Calculated properties

TlAlPAs (P3m1) | PBE | unit cell volume (4 atoms): 104.0 Å³
Ca2TiVN4 (#11) | r²SCAN | unit cell volume (Z = 2): 206.6 Å³ | volume per atom: 12.91 Å³
TaRe3S5Te3 (#6) | rev-vdW-DF2 | unit cell volume (Z = 1): 249.0 Å³ | volume per atom: 20.75 Å³
Y2AuAl3 (Cm) | r²SCAN | cell volume V: 252.4 Å³ | number of atoms in the cell: 12 | volume per atom: 21.03 Å³
cerium diphosphide (#9) | r²SCAN | unit cell volume (48 atoms): 1067 Å³
Au3Ag2Sn3 (#193) | PBEsol | unit-cell volume (16 atoms): 332.4 Å³ | volume per atom: 20.78 Å³
CaF2 (Fm-3m) | PBE | unit cell volume (12 atoms): 166.8 Å³ | volume per atom: 13.90 Å³
BaBe2P2 (#164) | r²SCAN | volume of the unit cell: 94.40 Å³ | number of atoms in the cell: 5
barium carbide (#12) | PBEsol | unit-cell volume: 136.1 Å³ | number of formula units Z: 2
Mo5W (#123) | PET-OMat-S (machine-learned potential) | cell volume (6 atoms): 95.11 Å³ | volume per atom: 15.85 Å³
β-uranium disilicide (#191) | r²SCAN | volume of the conventional unit cell: 55.35 Å³ | number of atoms in the cell: 3 | volume per atom: 18.45 Å³
ScCuIn (F-43m) | HSE06 | unit cell volume (Z = 4): 247.6 Å³
RbKSe5 (#8) | r²SCAN | unit cell volume (14 atoms): 426.8 Å³ | volume per atom: 30.48 Å³
SrGaAlSiO6 (#14) | r²SCAN | volume of the conventional unit cell: 454.0 Å³ | number of formula units Z: 4 | volume per atom: 11.35 Å³
YLuO3 (#221) | PBEsol | unit cell volume (5 atoms): 72.09 Å³
LaPd7B2 (#187) | PBEsol | cell volume (10 atoms): 178.8 Å³ | volume per atom: 17.88 Å³
Bi3P (#8) | PBE | volume of the conventional unit cell: 252.7 Å³ | number of atoms in the cell: 8 | volume per atom: 31.59 Å³
HgMg3Te4 (Cm) | PET-OMat-S (machine-learned potential) | unit cell volume: 562.2 Å³ | number of formula units Z: 2
ordered HgTe0.75S0.25 (#215) | r²SCAN | cell volume V (8 atoms): 264.6 Å³ | volume per atom: 33.08 Å³
tetragonal strontium zirconate (#140) | rigid-ion Morse (force field) | cell volume: 282.4 Å³ | number of atoms in the cell: 20 | volume per atom: 14.12 Å³
MoNb2CN2 (#139) | GAM | volume of the conventional unit cell: 132.0 Å³ | number of atoms in the cell: 12 | volume per atom: 11.00 Å³
C10H4Sb2S2 (#14) | r2SCAN+D4 | unit-cell volume (Z = 2): 541.3 Å³
NaLiTi2O4 (#1) | r2SCAN+U | unit cell volume: 82.64 Å³ | number of formula units Z: 1 | volume per atom: 10.33 Å³
MgZn7S8 (P3m1) | MACE-MPA-0 (machine-learned potential) | cell volume V: 329.8 Å³ | number of formula units Z: 1
ordered Mg0.5Zn0.5O (#156) | rigid-ion Morse (force field) | volume of the unit cell: 47.37 Å³ | number of atoms in the cell: 4
Ba2SrCaTe4 (#10) | PBEsol | unit cell volume (8 atoms): 300.6 Å³
BN (F-43m) | PBEsol+D4 | unit cell volume (8 atoms): 46.50 Å³
Ba6Ga2O (P21/c) | r²SCAN | volume of the unit cell: 696.1 Å³ | number of formula units Z: 2
La3MnPbO8 (#63) | PBE+U | conventional cell volume (52 atoms): 847.1 Å³
Mg3CdCl8 (#166) | r2SCAN+rVV10 | cell volume V (hexagonal axes): 823.0 Å³ | number of formula units Z: 3
Al3PSb2 (#139) | PBE | cell volume: 258.4 Å³ | number of atoms in the cell: 12
TiPd (#123) | PBEsol | unit cell volume: 29.90 Å³ | number of formula units Z: 1 | volume per atom: 14.95 Å³